tetragonal SrNiIn3 (No. 107) was studied in r²SCAN, where its nearest-neighbour bond length d(Ni–In) equals 2.51 Å and its nearest-neighbour bond length d(Sr–In) equals 3.43 Å. Within r2SCAN+rVV10, orthorhombic TcCl4 (No. 61) is found to have a bulk modulus of 16 GPa. orthorhombic MgPbSe2 (No. 31) was studied in r²SCAN (remark: without LO-TO splitting), where its maximum zone-center phonon frequency (no LO-TO splitting) equals 260 cm^-1. cubic Re3Al (No. 223) was studied in PBEsol, where its bulk modulus equals 307 GPa. Within r²SCAN, Pd5AgBi (P4/mmm) is found to have an ε″ (interband, 3 eV) of 11 and an ε″ (interband, 5 eV) of 4.9. orthorhombic HfCrP (No. 62) was studied in r²SCAN, where its bulk modulus equals 158 GPa. L12 ScRh3 was studied in r²SCAN, where its energy below which phonons contribute half of the electrical resistivity at 77 K equals 17 meV. monoclinic KVOBr4 (No. 5) was studied in r2SCAN+rVV10, where its nearest-neighbour bond length d(V–O) equals 1.58 Å, its nearest-neighbour bond length d(V–Br) equals 2.43 Å and its nearest-neighbour bond length d(K–Br) equals 3.28 Å. Within PBEsol, TiPdNiGa (F-43m) is found to have a bulk modulus of 180 GPa. tetragonal PtCu2Zn (No. 123) was studied in r²SCAN, where its C_abs/V of a small sphere in water (400–700 nm) equals 19 μm²/μm³ and its C_abs/V of a small sphere in water (700–1350 nm) equals 4.1 μm²/μm³. Within r²SCAN, amorphous Hf–Sc–Al–O–N (23.5 at.% Hf, 11.7 at.% Sc, 3.9 at.% Al, 42 at.% O and 18.9 at.% N) (remark: a learned potential made the glass) is found to have a DC dielectric constant of 20.836. triclinic Bi4Ru6O19 (No. 1) was studied in r²SCAN (remark: has imaginary modes), where its softest phonon mode frequency (negative if unstable) equals -11 cm^-1. tetragonal LaCuSb2 (No. 129) was studied in r2SCAN+rVV10, where its mass density equals 7.49 g cm⁻³. cubic EuCrAmSnO6 (No. 216) was studied in HSE06, where its calculated spin-resolved band gap (one channel) equals 3.65 eV. The As_Si defect in monoclinic SiS2 (No. 14) was studied in r2SCAN+rVV10 with HSE06 band edges, where its zero-phonon line for hole capture in charge state -1 equals 2.13 eV, its d_FC (hole capture, initial charge state -1) equals 0.49 eV, its mean phonon energy ħω for hole capture at q = -1 equals 38 meV, its lower bound on the electron–phonon coupling strength (Huang–Rhys S) for hole capture at defect charge -1 equals 12.8, its classical nonradiative hole-trapping barrier (defect charge -1 before capture) equals 1.37 eV and its vertical emission energy for radiative hole capture by the -1 state equals 1.64 eV. Pd7Se4(100) deposited on CuMnAs(001) was studied in r2SCAN+rVV10, where its separation work equals 2.94 J m⁻², its d_min (film–substrate) equals 2.40 Å and its work function of Pd7Se4 minus that of CuMnAs equals 0.32 eV.